Calculated properties

BeF2 (#63); r²SCAN+rVV10; total spin moment per formula unit: 0.00 μB
Gd5Pd2Bi (#140); DFT-r2SCAN; total magnetic moment per formula unit: 39.6 μB
RuPdSb6 (#12); DFT-r2SCAN; total magnetic moment per formula unit: 0.00 μB
Mg2Al2Se3S2 (P-3m1); rev-vdW-DF2; total magnetic moment: 0.00 μB/formula unit
K2Ni2O3 (#96); PBE+U; total magnetic moment: 0.00 μB per formula unit
LiTi2O4 spinel; rVV10; total magnetic moment: 0.00 μB/formula unit
CrTi2HfN4 (#8); DFT-r2SCAN (remark: another spin order may be lower); magnetic moment: 0.91 μB per formula unit
Ba3Si6O12N2 (#8); DFT-r2SCAN; magnetic moment: 0.00 μB per formula unit